DFT results

With r²SCAN, we obtain for GeSb2Te4 (space group Pnma) a unit cell volume (28 atoms) of 928.2 Å³.
Calculations on the gadolinium gold oxide Gd$_3$Au$_5$O$_{12}$ (space group P$\bar{1}$) with HSE yield a unit cell volume (40 atoms) of 536.4 Å³.
Calculations on the lithium scandium rhodium antimonide LiScRhSb (space group F$\bar{4}$3m) with SevenNet-0 (machine-learned potential) yield a unit cell volume (16 atoms) of 269.0 Å³.
Calculations on the Zr-Co-Ni-Ga compound ZrCoNiGa (space group F$\bar{4}$3m) with r²SCAN yield a unit cell volume of 225.3 Å³ and a number of formula units Z of 4.
With vdW-DF, we obtain for Nb3B4 (space group Immm) a unit cell volume of 151.0 Å³, a number of formula units Z of 2 and a volume per atom of 10.79 Å³.
With GGA-PBEsol, we obtain for the magnesium silver fluoride MgAg$_2$F$_8$ (space group I422) a unit cell volume (Z = 2) of 281.8 Å³.
Calculations on hafnium silicon selenide (HfSiSe) (space group P4/nmm) with GGA-PBE yield a unit cell volume of 109.5 Å³ and a number of atoms in the cell of 6.
With r²SCAN, we obtain for the Co-Pt-Ga compound Co$_5$Pt$_4$Ga$_3$ (space group C2/m) a unit cell volume (Z = 2) of 315.1 Å³.